With r2SCAN meta-GGA, we obtain for KCu(CO3)F (space group Pmc21) a b-axis hole effective mass of 1.3 m_0, an effective mass of holes in the c direction of 2.5 m_0 and an a-axis hole effective mass of 2.9 m_0. With r2SCAN meta-GGA, we obtain for dithorium oxide phosphate (space group Cmce, no. 64) a b-axis hole effective mass of 2.0 m_0, an effective mass of holes in the c direction of 5.1 m_0 and an a-axis hole effective mass of 13 m_0. With r2SCAN meta-GGA, we obtain for sibirskite (CaBO2(OH)) a hole effective mass along a direction 23° from [101] of 1.7 m_0, a b-axis hole effective mass of 4.3 m_0 and a hole effective mass along a direction 21° from [10−1] of 31 m_0. Calculations on Ba2SrSi6O12N2 (space group P-3) with r2SCAN meta-GGA yield an effective hole mass parallel to the ab plane of 4.0 m_0 and an effective mass of holes in the c direction of 3.1 m_0. With r²SCAN+rVV10, we obtain for BaWS4 (space group P21/c, no. 14) a hole effective mass at 8 degrees from the direction perpendicular to the bc plane of 0.86 m_0, a b-axis hole effective mass of 2.5 m_0 and an effective mass of holes at 8° to the c-axis of 5.1 m_0. Calculations on Li2MgCdAs2 (space group P-4m2) with r2SCAN meta-GGA yield an effective hole mass parallel to the ab plane of 0.44 m_0 and an effective mass of holes in the c direction of 0.55 m_0. With r²SCAN+rVV10, we obtain for Rb3PaTe4 (space group Cmmm) an effective mass of holes in the c direction of 0.91 m_0, an a-axis hole effective mass of 1.2 m_0 and a b-axis hole effective mass of 1.2 m_0. Calculations on CeNbN3 (space group P21/m, no. 11) with r2SCAN meta-GGA yield an effective mass of holes at 20° to the c-axis of 0.88 m_0, a b-axis hole effective mass of 0.93 m_0 and a hole effective mass at 20 degrees from the direction perpendicular to the bc plane of 3.9 m_0.